rhombohedral cesium sodium plutonium fluoride CsNa2PuF6 (No. 146) by DFT (r2SCAN) => unit cell volume (hexagonal axes) 520.8 Å³, number of formula units Z 3
rhombohedral B1 Ba1 N1 O1 (No. 167) by hybrid DFT (HSE06) => cell volume V (hexagonal axes, 72 atoms) 1083 Å³
cubic intermetallic Nb6NiAu (No. 200) by BLYP => volume of the conventional unit cell 143.8 Å³, number of formula units Z 1, volume per atom 17.97 Å³
orthorhombic potassium vanadium chloride K2VCl6 (No. 58) by r2SCAN+U+rVV10 => unit cell volume 447.3 Å³, number of atoms in the cell 18
In4GeP2Te (I-42m) by hybrid DFT (HSE06) => cell volume (16 atoms) 463.5 Å³, volume per atom 28.97 Å³
L12 TiPt3 (No. 221) by EAM (force field) => cell volume 61.96 Å³, number of formula units Z 1, volume per atom 15.49 Å³
orthorhombic gold lead silicide Au3PbSi (No. 38) by DFT-PBEsol => unit cell volume 206.8 Å³, number of formula units Z 2
hexagonal barium silver phosphide BaAgP (No. 194) by DFT (r2SCAN) => cell volume (6 atoms) 157.0 Å³
NiBiSe (P213) by DFT (LDA) => unit cell volume (Z = 4) 225.5 Å³
Bi2GeS4 (R-3m) by r2SCAN+rVV10 => conventional cell volume (hexagonal axes) 509.7 Å³, number of formula units Z 3
monoclinic copper rhenium fluoride CuReF6 (No. 9) by DFT (r2SCAN) => cell volume (32 atoms) 401.3 Å³, volume per atom 12.54 Å³
orthorhombic strontium tin chloride SrSn2Cl6 (No. 19) by r2SCAN+rVV10 => volume of the conventional unit cell 926.3 Å³, number of atoms in the cell 36
triclinic Br2 Ge2 O2 Zn1 (No. 2) by rev-vdW-DF2 => unit cell volume (7 atoms) 132.7 Å³, volume per atom 18.96 Å³
triclinic perovskite bismuth nickelate by r2SCAN+U+rVV10 => conventional cell volume 232.8 Å³, number of formula units Z 4, volume per atom 11.64 Å³
hexagonal strontium nickel copper arsenide Sr2NiCuAs2 (No. 187) by DFT (r2SCAN) => unit cell volume 131.6 Å³, number of atoms in the cell 6, volume per atom 21.93 Å³
orthorhombic lead magnesium fluoride Pb2MgF6 (No. 44) by hybrid DFT (HSE06) => cell volume (18 atoms) 256.0 Å³, volume per atom 14.22 Å³